First-principles data

Q: What does r2SCAN give for Nb2HfN3 in C2/m?
A: The unit cell volume (Z = 4) is 267.2 Å³.

Task: estimate the HSE06+D3(BJ) result for Sb3AsO2S4 in Cm (remark: doubtful: it relaxed to a cell whose proportions differ from the given one's by over 8%).
Answer: unit cell volume 395.1 Å³ and number of atoms in the cell 20

Q: What does r2SCAN+D4 give for Cu3K2RbAs2 in R-3m?
A: The unit cell volume (hexagonal axes, Z = 3) is 590.7 Å³.

Q: What does r2SCAN give for Mg3RuO5 in Pmn21?
A: The unit cell volume (Z = 8) is 702.7 Å³ and the volume per atom is 9.760 Å³.